ZnSc₂O₄ (#227); r2SCAN+rVV10; D_calc: 4.42 g/cm³; cohesive energy (E_coh): 6.30 eV/atom
amorphous Si–Sb–Te (9 at.% Si, 10 at.% Sb and 81 at.% Te); a learned potential; mass density ρ_m: 5.504 g/cm³; atomic number density: 28.076 atoms/nm³; mean coordination number (MCN): 2.682
CuCoGe (P-62m); PBEsol; D_calc: 8.887 g/cm³; mean nearest-neighbour (NN) spacing: 2.359 Å; a: 6.283 Å; cell length c: 3.199 Å; average nearest-neighbor distance at the 11-coordinate Cu site: 2.603 Å
RbRaAs (P63/mmc); r2SCAN; D_calc: 5.74 g/cm³; energy relative to competing phases: 14 meV/atom; cohesive energy (E_coh): 2.56 eV/atom
amorphous Co–Cr–Al–B (51 at.% Co, 16 at.% Cr, 8 at.% Al and 25 at.% B); r2SCAN (remark: a learned potential made the glass); material density: 7.20 g/cm³
Pt5Au (Cmmm); r2SCAN; D_calc: 20.76 g/cm³; mean nearest-neighbour (NN) spacing: 2.781 Å; a: 3.994 Å; cell parameter along the b axis: 11.89 Å; cell length c: 3.948 Å; average nearest-neighbor distance at the 12-coordinate Au site: 2.813 Å
amorphous Al69Hf31 oxynitride with 20% N; r2SCAN+rVV10 (remark: a learned potential made the glass); material density: 5.66 g/cm³
amorphous Al-Hf-O-N (cation ratio Al:Hf = 55:45, N/(N+O) = 0.42); r2SCAN+rVV10 (remark: a learned potential made the glass); material density: 6.73 g/cm³